Simulation summary

r²SCAN predicts that Pb3SnS4 (Amm2, #38) has a volume of the conventional unit cell of 418.0 Å³ and a number of formula units Z of 2.
EAM (force field) gives Ta2Mo (C2/m, #12) a cell volume of 102.8 Å³ and a number of formula units Z of 2.
AM05 gives Pt3Pd (Cmmm, #65) a unit cell volume of 117.7 Å³ and a number of atoms in the cell of 8.
MACE-MPA-0 (machine-learned potential) predicts that Pb6STe5 (C2/m, #12) has a conventional cell volume (Z = 2) of 815.6 Å³ and a volume per atom of 33.99 Å³.
SevenNet-0 (machine-learned potential) predicts that LaY4Au (P4/mmm) has a unit cell volume of 183.2 Å³, a number of formula units Z of 1 and a volume per atom of 30.53 Å³.
r2SCAN+rVV10 gives PtTiF7 (P-1, #2) a unit-cell volume of 235.4 Å³ and a number of atoms in the cell of 18.
r2SCAN+rVV10 predicts that In2SbTe5 (C2/m) has a volume of the unit cell of 1185 Å³ and a number of atoms in the cell of 32.
r²SCAN gives bismuthyl iodate (P21, #4) a unit cell volume (Z = 2) of 201.2 Å³.
GGA-PBEsol gives TiNiSi3 (Cmmm, #65) a volume of the unit cell (Z = 4) of 279.9 Å³.
GGA-PBE predicts that ordered Ta0.5Nb0.5P (Imm2, #44) has a unit cell volume of 127.7 Å³ and a number of atoms in the cell of 8.
GGA-PBEsol gives Cs3PO2S2 (Imm2, #44) a unit cell volume of 471.2 Å³ and a number of atoms in the cell of 16.
rev-vdW-DF2 gives Si2CGe (P-6m2, #187) a cell volume of 84.38 Å³ and a number of atoms in the cell of 4.
r²SCAN gives KSb2O4(PO4) (C2/c, #15) a unit-cell volume of 1316 Å³, a number of formula units Z of 8 and a volume per atom of 13.71 Å³.
r²SCAN predicts that Fe7Al (Pm-3, #200) has a conventional cell volume (Z = 1) of 97.04 Å³ and a volume per atom of 12.13 Å³.
r2SCAN+rVV10 gives dichromium phosphide (P-62m, #189) a cell volume V of 234.5 Å³ and a number of atoms in the cell of 18.
HSE gives Rb3MnO4 (I-42m, #121) a unit cell volume of 338.3 Å³ and a number of atoms in the cell of 16.